DFT results

Ba8 Pd1 Rh3 (space group R-3m, rhombohedral)
functional: r2SCAN+rVV10
distance to the convex hull: 24 meV/atom
atomisation energy per atom: 3.54 eV atom⁻¹
N(E_F): 0.70 per eV per atom
unrenormalised electronic heat capacity coefficient: 19.7 mJ/(mol K²)
mass density: 5.04 g/cm^3

V2InSn2 (space group Cmce)
functional: r2SCAN
distance to the convex hull: 66 meV/atom
atomisation energy per atom: 3.70 eV atom⁻¹
N(E_F): 0.41 per eV per atom
unrenormalised electronic heat capacity coefficient: 4.85 mJ/(mol K²)
mass density: 7.58 g/cm^3
SOC-corrected formation energy: -0.045 eV atom⁻¹

Al4 Pd2 Rh1 (space group Cmmm, orthorhombic)
functional: r2SCAN
distance to the convex hull: 56 meV/atom
atomisation energy per atom: 4.85 eV atom⁻¹
N(E_F): 0.28 per eV per atom
unrenormalised electronic heat capacity coefficient: 4.69 mJ/(mol K²)
mass density: 6.62 g/cm^3

Ni5 Rh1 Se12 (space group C2/m, monoclinic)
functional: r2SCAN+rVV10
distance to the convex hull: 15 meV/atom
atomisation energy per atom: 3.85 eV atom⁻¹
N(E_F): 0.21 per eV per atom
unrenormalised electronic heat capacity coefficient: 9.0 mJ/(mol K²)
mass density: 6.56 g/cm^3

Au4 Ca1 Ga3 Sr2 (space group P-4m2, tetragonal)
functional: r2SCAN
distance to the convex hull: 73 meV/atom
atomisation energy per atom: 3.45 eV atom⁻¹
N(E_F): 0.48 per eV per atom
unrenormalised electronic heat capacity coefficient: 11.3 mJ/(mol K²)
mass density: 8.68 g/cm^3
SOC-corrected formation energy: -0.670 eV atom⁻¹

YScPd4Sn2 (space group R-3m)
functional: r2SCAN
distance to the convex hull: 14 meV/atom
atomisation energy per atom: 4.77 eV atom⁻¹
N(E_F): 0.46 per eV per atom
unrenormalised electronic heat capacity coefficient: 8.80 mJ/(mol K²)
mass density: 8.95 g/cm^3
SOC-corrected formation energy: -0.881 eV atom⁻¹

Cr5 W1 (space group Cmmm, orthorhombic)
functional: r2SCAN
distance to the convex hull: 101 meV/atom
atomisation energy per atom: 4.13 eV atom⁻¹
N(E_F): 0.18 per eV per atom
unrenormalised electronic heat capacity coefficient: 2.52 mJ/(mol K²)
mass density: 9.27 g/cm^3
SOC-corrected formation energy: 0.105 eV atom⁻¹

Al4 Co1 Mg1 (space group Pmma, orthorhombic)
functional: r2SCAN
distance to the convex hull: 23 meV/atom
atomisation energy per atom: 3.70 eV atom⁻¹
N(E_F): 0.24 per eV per atom
unrenormalised electronic heat capacity coefficient: 3.42 mJ/(mol K²)
mass density: 3.30 g/cm^3

Al1 V2 Zn1 (space group P4/mmm, tetragonal)
functional: r2SCAN
distance to the convex hull: 0.0 meV/atom
atomisation energy per atom: 3.85 eV atom⁻¹
N(E_F): 0.33 per eV per atom
unrenormalised electronic heat capacity coefficient: 3.08 mJ/(mol K²)
mass density: 5.65 g/cm^3

Ba7 In2 P2 (space group Cmmm, orthorhombic)
functional: r2SCAN
distance to the convex hull: 65 meV/atom
atomisation energy per atom: 3.09 eV atom⁻¹
N(E_F): 0.49 per eV per atom
unrenormalised electronic heat capacity coefficient: 12.6 mJ/(mol K²)
mass density: 4.47 g/cm^3

S1 Si3 Te3 Y8 (space group R-3m, rhombohedral)
functional: r2SCAN+rVV10
distance to the convex hull: 86 meV/atom
atomisation energy per atom: 5.30 eV atom⁻¹
N(E_F): 0.38 per eV per atom
unrenormalised electronic heat capacity coefficient: 13.3 mJ/(mol K²)
mass density: 4.85 g/cm^3
SOC-corrected formation energy: -1.314 eV atom⁻¹

Al1 Mg4 Sn3 Sr2 (space group P-4m2, tetragonal)
functional: r2SCAN
distance to the convex hull: 57 meV/atom
atomisation energy per atom: 2.80 eV atom⁻¹
N(E_F): 0.27 per eV per atom
unrenormalised electronic heat capacity coefficient: 6.3 mJ/(mol K²)
mass density: 4.01 g/cm^3
SOC-corrected formation energy: -0.422 eV atom⁻¹